Simulation summary

* tetragonal Ga2InN3 (I-4m2): SevenNet-l3i5 (machine-learned potential) cell volume V (Z = 2) 157.8 Å³
* CsGeI3 (R3m): PBE+D3 cell volume V (hexagonal axes) 651.1 Å³, number of formula units Z 3
* triclinic Au2F5 (P-1): DFT-r2SCAN cell volume V 424.8 Å³, number of atoms in the cell 28
* In4Ga2AsSb5 (P3m1): PET-OMAD-S (machine-learned potential) cell volume V (12 atoms) 377.8 Å³
* CuAu-ordered CuGaS2 (P-4m2): DFT-r2SCAN cell volume V (4 atoms) 74.20 Å³, volume per atom 18.55 Å³
* tetragonal Hg6Cs2S7 (P42nm): vdW-DF3-opt2 cell volume V (30 atoms) 828.0 Å³
* HfAu2 (I4/mmm): DFT-PBEsol cell volume V (6 atoms) 107.7 Å³
* triclinic MnKPO4 (P-1): r²SCAN+U cell volume V (Z = 4) 419.2 Å³